At the SevenNet-0 (machine-learned potential) level, tetragonal DyIrSi3 (dysprosium iridium silicide) (space group I4mm, no. 107) shows a lowest optical phonon at the zone centre (negative if imaginary) of 69.17 cm⁻¹.
According to DFT-r2SCAN, monoclinic Cu2CdSiSeTe3 (space group Cm, no. 8) (ε = -3% along [100], all other strain components zero) has a lowest optical phonon at the zone centre (negative if imaginary) of 42.08 cm⁻¹.
According to DFT-PBEsol, rhombohedral Sr3Sb2O8 (space group R-3m, no. 166) has a lowest optical phonon at the zone centre (negative if imaginary) of -110.8 cm⁻¹, a mean electronic relative permittivity of 3.719, a long-wavelength refractive index (mean over directions) of 1.929 and a birefringence (extraordinary less ordinary index) of 0.017.
According to PBEsol+D3(BJ), zincblende BP ([110]–[001] shear strain: +3%) has a lowest optical phonon at the zone centre (negative if imaginary) of 813.5 cm⁻¹.
At the PET-OMAD-S (machine-learned potential) level, rhombohedral CdHg2Zn2Se5 (cadmium mercury zinc selenide) (space group R3m, no. 160) shows a lowest optical phonon at the zone centre (negative if imaginary) of 19.38 cm⁻¹.
At the PET-OMat-S (machine-learned potential) level, tetragonal Mg3Cd2ZnS6 (magnesium cadmium zinc sulfide) (space group P-4m2, no. 115) shows a lowest optical phonon at the zone centre (negative if imaginary) of 42.52 cm⁻¹, a mean lattice thermal conductivity at 300 K of 8.255 W/(m K), a lattice thermal conductivity across the c axis at 300 K of 9.582 W/(m K), a lattice thermal conductivity along the c axis at 300 K of 5.602 W/(m K) and a mean lattice thermal conductivity at 300 K with a single isotope of each element of 8.525 W/(m K).
At the rVV10 level, trigonal TiPt2S2Se4 (space group P3m1, no. 156) (biaxially strained by -1.5% in the (0001) plane, cell otherwise fixed) shows a lowest optical phonon at the zone centre (negative if imaginary) of 28.85 cm⁻¹.
At the PET-OMat-S (machine-learned potential) level, monoclinic NaTlFe2S4 (sodium thallium iron sulfide) (space group C2, no. 5) shows a lowest optical phonon at the zone centre (negative if imaginary) of 19.39 cm⁻¹.
At the MACE-MPA-0 (machine-learned potential) level, stannite Cu2HgGeS4 (-0.75% axial strain in the [110] direction) shows a lowest optical phonon at the zone centre (negative if imaginary) of 41.15 cm⁻¹.
At the DFT-HSE06 level, Sr2Pt3Ge (space group R-3m) shows a lowest optical phonon at the zone centre (negative if imaginary) of 69.46 cm⁻¹.
According to DFT-PBEsol, cubic Ba2HfZrO6 (barium hafnium zirconium oxide) (space group Fm-3m, no. 225) (pressure: 5 GPa) has a lowest optical phonon at the zone centre (negative if imaginary) of -56.30 cm⁻¹.
At the vdW-DF2 level, rhombohedral Ga3AlP2Sb2 (space group R3m, no. 160) (+2.4% axial strain in the [11-20] direction) shows a lowest optical phonon at the zone centre (negative if imaginary) of 41.11 cm⁻¹.
According to SOGGA11, cubic Ag3PS4 (space group P-43m, no. 215) has a lowest optical phonon at the zone centre (negative if imaginary) of 23.45 cm⁻¹.
According to DFT-PBEsol, tetragonal Rb2TeO2F4 (space group I4/m, no. 87) (-0.8% axial strain in the [001] direction) has a lowest optical phonon at the zone centre (negative if imaginary) of 66.38 cm⁻¹, a mean electronic relative permittivity of 2.201, a long-wavelength refractive index (mean over directions) of 1.484 and a birefringence (extraordinary less ordinary index) of 0.046.
At the DFT-PBEsol level, tetragonal TaNbCo2Si2 (tantalum niobium cobalt silicide) (space group P-4m2, no. 115) shows a lowest optical phonon at the zone centre (negative if imaginary) of 149.2 cm⁻¹.
At the DFT (LDA) level, orthorhombic Ag2PbTe3 (silver lead telluride) (space group Imm2, no. 44) shows a lowest optical phonon at the zone centre (negative if imaginary) of 25.75 cm⁻¹.
At the DFT-r2SCAN level, Zr2Ti2PbSn (space group I4mm) shows a lowest optical phonon at the zone centre (negative if imaginary) of 75.48 cm⁻¹.
According to DFT-r2SCAN, monoclinic K2AuCuS2 (potassium gold copper sulfide) (space group C2/m, no. 12) has a lowest optical phonon at the zone centre (negative if imaginary) of 40.29 cm⁻¹, a mean electronic relative permittivity of 4.536 and a long-wavelength refractive index (mean over directions) of 2.130.
At the DFT-r2SCAN level, tetragonal BaPdTe (barium palladium telluride) (space group I41md, no. 109) shows a lowest optical phonon at the zone centre (negative if imaginary) of 47.65 cm⁻¹, a mean lattice thermal conductivity at 300 K of 1.999 W/(m K), a lattice thermal conductivity across the c axis at 300 K of 2.056 W/(m K), a lattice thermal conductivity along the c axis at 300 K of 1.887 W/(m K) and a mean lattice thermal conductivity at 300 K with a single isotope of each element of 2.016 W/(m K).
According to DFT-r2SCAN, rhombohedral Au8OF6 (space group R-3, no. 148) has a lowest optical phonon at the zone centre (negative if imaginary) of -80.91 cm⁻¹.
According to PET-OMat-S (machine-learned potential), tetragonal HfZrIn intermetallic (space group P4/nmm, no. 129) (biaxially strained by -3.6% in the (110) plane, cell otherwise fixed) has a lowest optical phonon at the zone centre (negative if imaginary) of 64.62 cm⁻¹.
At the PET-MAD-S 1.6 (machine-learned potential) level, Al3Ni2 (space group Immm) (+2% biaxial strain in the (100) plane, other dimensions held) shows a lowest optical phonon at the zone centre (negative if imaginary) of 82.44 cm⁻¹.
At the DFT-r2SCAN level, tetragonal Cs2AgCl7 (cesium silver chloride) (space group I4/mmm, no. 139) shows a lowest optical phonon at the zone centre (negative if imaginary) of 36.00 cm⁻¹.
At the PET-MAD-S 1.6 (machine-learned potential) level, Al3InSe4 (space group Pm-3m) (+1.6% uniaxial strain along [110]) shows a lowest optical phonon at the zone centre (negative if imaginary) of 53.21 cm⁻¹.
At the SevenNet-0 (machine-learned potential) level, rhombohedral SmSeF (space group R-3m, no. 166) shows a lowest optical phonon at the zone centre (negative if imaginary) of 43.95 cm⁻¹.
According to r2SCAN+D3(BJ), trigonal RbLiTeI6 (space group P312, no. 149) has a lowest optical phonon at the zone centre (negative if imaginary) of 19.44 cm⁻¹, a mean electronic relative permittivity of 4.531, a long-wavelength refractive index (mean over directions) of 2.128 and a birefringence (extraordinary less ordinary index) of -0.270.
According to DFT-PBEsol, cubic LiScNiSi (lithium scandium nickel silicide) (space group F-43m, no. 216) (biaxially strained by +2.4% in the (001) plane) has a lowest optical phonon at the zone centre (negative if imaginary) of 199.6 cm⁻¹.
At the DFT-r2SCAN level, tetragonal ordered Ta2.5Nb0.5C2 (space group P4/m, no. 83) shows a lowest optical phonon at the zone centre (negative if imaginary) of 73.60 cm⁻¹.
According to rVV10, orthorhombic TiS3 (titanium sulfide) (space group Cmcm, no. 63) has a lowest optical phonon at the zone centre (negative if imaginary) of 60.60 cm⁻¹.
According to DFT-r2SCAN, tetragonal TaPd2Al intermetallic (space group P4/mmm, no. 123) (biaxially strained by +2% in the (001) plane, cell otherwise fixed) has a lowest optical phonon at the zone centre (negative if imaginary) of 106.7 cm⁻¹.
At the CHGNet 0.3.0 (machine-learned potential) level, monoclinic Ta2Li intermetallic (space group P21/m, no. 11) (pressure: 15 GPa) (remark: doubtful: it relaxed to a cell whose proportions differ from the given one's by over 8%) shows a lowest optical phonon at the zone centre (negative if imaginary) of 58.51 cm⁻¹.
At the DFT-r2SCAN level, cubic BaWO3 (barium tungsten oxide) (space group Pm-3m, no. 221) shows a lowest optical phonon at the zone centre (negative if imaginary) of 129.1 cm⁻¹.